{"formula": "Fe5Pd7", "sg": "C2/m, monoclinic", "xc": "DFT-r2SCAN", "calculated band gap [eV]": 0.00}
{"formula": "orthorhombic CsPbBr3", "sg": "Pnma", "xc": "DFT (LDA)", "calculated band gap [eV]": 2.71}